DFT results

- YPdGa2Al [I-4m2]: r2SCAN meta-GGA Y 4d partial density of states at the Fermi level per eV per Y atom 0.77, Pd 4d partial density of states at the Fermi level per eV per Pd atom 0.23, Ga 4s partial density of states at the Fermi level per eV per Ga atom 0.025, Ga 4p partial density of states at the Fermi level per eV per Ga atom 0.34, Al 3p partial density of states at the Fermi level per eV per Al atom 0.19
- In5Te6 [C2/m]: r2SCAN+rVV10 In 5s partial density of states at the Fermi level per eV per In atom 0.19, In 5p partial density of states at the Fermi level per eV per In atom 0.11, Te 5s partial density of states at the Fermi level per eV per Te atom 0.013, Te 5p partial density of states at the Fermi level per eV per Te atom 0.18
- titanium monofluoride [R-3m]: r2SCAN+U+rVV10 Ti 3d partial density of states at the Fermi level per eV per Ti atom 0.27, F 2p partial density of states at the Fermi level per eV per F atom 0.009
- La8PdAs3Te4 [R-3m]: r2SCAN+rVV10 La 5d partial density of states at the Fermi level per eV per La atom 0.74, La 4f partial density of states at the Fermi level per eV per La atom 0.077, Pd 4d partial density of states at the Fermi level per eV per Pd atom 0.078, As 4s partial density of states at the Fermi level per eV per As atom 0.002, As 4p partial density of states at the Fermi level per eV per As atom 0.065, Te 5s partial density of states at the Fermi level per eV per Te atom 0.004
- HfPd2Au2 [C2/m]: r2SCAN meta-GGA Hf 5d partial density of states at the Fermi level per eV per Hf atom 0.81, Pd 4d partial density of states at the Fermi level per eV per Pd atom 0.18, Au 5d partial density of states at the Fermi level per eV per Au atom 0.071
- Sr2Ag4ZnGa3 [P-4m2]: r2SCAN meta-GGA Sr 4d partial density of states at the Fermi level per eV per Sr atom 0.69, Ag 4d partial density of states at the Fermi level per eV per Ag atom 0.078, Zn 3d partial density of states at the Fermi level per eV per Zn atom 0.008, Ga 4s partial density of states at the Fermi level per eV per Ga atom 0.052, Ga 4p partial density of states at the Fermi level per eV per Ga atom 0.85
- Y2Rh4Ga3 [Cmce]: r2SCAN meta-GGA Y 4d partial density of states at the Fermi level per eV per Y atom 0.32, Rh 4d partial density of states at the Fermi level per eV per Rh atom 0.29, Ga 4s partial density of states at the Fermi level per eV per Ga atom 0.046, Ga 4p partial density of states at the Fermi level per eV per Ga atom 0.24
- Nb2PtN [Cmcm]: r2SCAN meta-GGA Nb 4d partial density of states at the Fermi level per eV per Nb atom 0.62, Pt 5d partial density of states at the Fermi level per eV per Pt atom 0.30, N 2p partial density of states at the Fermi level per eV per N atom 0.068